Computed values

r²SCAN predicts that Pt9Si [Cmcm] has a unit-cell volume of 616.0 Å³ and a number of atoms in the cell of 40.

r²SCAN+rVV10 predicts that A15 Mo₃Ge has a unit-cell volume (8 atoms) of 119.2 Å³.

r²SCAN gives tetragonal Cr₂VO₆ [#136] a unit-cell volume of 172.3 Å³ and a number of atoms in the cell of 18.

HSE06 gives triclinic Ba₇BiNb₄V₄O₂₄ [#1] a unit-cell volume (Z = 1) of 530.0 Å³.

r²SCAN gives monoclinic Sr₂Mo₃O₈ [#12] a unit-cell volume of 346.2 Å³ and a number of formula units Z of 2.

rev-vdW-DF2 gives hexagonal antimony selenoiodide [#186] a unit-cell volume (Z = 2) of 196.6 Å³.

rev-vdW-DF2 predicts that monoclinic In₂SeS [#8] has a unit-cell volume of 204.2 Å³, a number of formula units Z of 2 and a volume per atom of 25.53 Å³.

PBEsol gives orthorhombic TaNb₃AsP₃ [#25] a unit-cell volume of 127.3 Å³ and a number of formula units Z of 1.

r²SCAN gives tetragonal ScMnPt₂ [#123] a unit-cell volume (Z = 1) of 63.72 Å³ and a volume per atom of 15.93 Å³.

r²SCAN+rVV10 gives Li2CdCl4 [P21/m] a unit-cell volume (Z = 2) of 303.2 Å³.

r²SCAN+D3(BJ) predicts that orthorhombic In₃Al₂AsSb₄ [#44] has a unit-cell volume of 618.3 Å³, a number of formula units Z of 2 and a volume per atom of 30.91 Å³.

LDA predicts that cubic tantalum monoxide [#221] has a unit-cell volume of 72.16 Å³, a number of formula units Z of 3 and a volume per atom of 12.03 Å³.

revPBE+D3(BJ) gives kesterite CZTS a unit-cell volume (Z = 2) of 315.6 Å³.

PET-OMat-S (machine-learned potential) predicts that tetragonal CrRh [#123] has a unit-cell volume (Z = 1) of 26.02 Å³.

PET-MAD-S 1.6 (machine-learned potential) predicts that monoclinic Ba₄Cd₂BiAsSb₂ [#6] has a unit-cell volume of 368.1 Å³ and a number of formula units Z of 1.

revPBE gives Li4Cl3Br [Cmmm] a unit-cell volume (16 atoms) of 304.8 Å³.

TM gives monoclinic CuInSO [#12] a unit-cell volume (16 atoms) of 278.2 Å³.

r²SCAN gives cubic Ti₃CrMn₂C [#227] a unit-cell volume (112 atoms) of 1513 Å³ and a volume per atom of 13.51 Å³.

r²SCAN+U gives orthorhombic TlAl₇Cr₈Sb₈O₄₈ [#35] a unit-cell volume (Z = 2) of 1464 Å³ and a volume per atom of 10.17 Å³.

r²SCAN gives tetragonal MnAlSn [#107] a unit-cell volume of 91.02 Å³ and a number of formula units Z of 2.

r²SCAN gives ScZrRuCo [F-43m] a unit-cell volume (Z = 4) of 258.8 Å³.

r²SCAN predicts that cubic Hf₆Zr₂N [#225] has a unit-cell volume (36 atoms) of 731.2 Å³.

PBEsol predicts that Nb3GaAl8 [Immm] has a unit-cell volume (24 atoms) of 375.6 Å³.

PBE gives hcp Hf [P63/mmc] a unit-cell volume (2 atoms) of 45.20 Å³.

HSE06 gives Ga2Al2Te3Se3 [P1] a unit-cell volume of 284.1 Å³ and a number of formula units Z of 1.

PET-OMat-S (machine-learned potential) gives tetragonal Hg₂Mg₂S₃Te [#99] a unit-cell volume of 187.8 Å³ and a number of atoms in the cell of 8.

r²SCAN gives TiVS4 [I41md] a unit-cell volume of 443.3 Å³, a number of atoms in the cell of 24 and a volume per atom of 18.47 Å³.

PBEsol predicts that orthorhombic TiWSi [#62] has a unit-cell volume (Z = 4) of 179.3 Å³ and a volume per atom of 14.94 Å³.

MACE-MPA-0 (machine-learned potential) predicts that Ge4Si [I4/mmm] has a unit-cell volume of 191.1 Å³ and a number of formula units Z of 2.

MACE-MPA-0 (machine-learned potential) gives cubic GaAl₃N₄ [#215] a unit-cell volume of 87.29 Å³, a number of formula units Z of 1 and a volume per atom of 10.91 Å³.

r²SCAN+U predicts that monoclinic K₂CoCl₂F₂ [#12] has a unit-cell volume of 288.7 Å³, a number of atoms in the cell of 14 and a volume per atom of 20.62 Å³.

HSE06+D3 predicts that TeBiCl [Cmc21] has a unit-cell volume of 405.1 Å³ and a number of atoms in the cell of 12.